DFT results

HSE12s run on BiSb2GaTe6 in P1, sheet, 1 layer finished: computed band-gap energy = 1.04 eV
DD-PBE0 run on O6PbSnTi2 in #107 finished: computed band-gap energy = 2.17 eV
HSE06 hybrid DFT run on Mg2TaNi3Bi3 in Cc finished: computed band-gap energy = 0.42 eV
HSE06 hybrid DFT run on AlN finished: computed band-gap energy = 5.60 eV; vs experimental value: band gap = 6.28 eV